Calculated properties

Formula  Space group  Functional  Calculated least direct gap with spin-orbit coupling [eV]
PoRb2Se4  C2/m  r2SCAN+rVV10  1.31
BaPo3Sr2  P-3m1  r2SCAN+rVV10  1.65
CaHfO3  Imma  r2SCAN  4.57
Bi2S2Se  Immm  r2SCAN+rVV10  0.34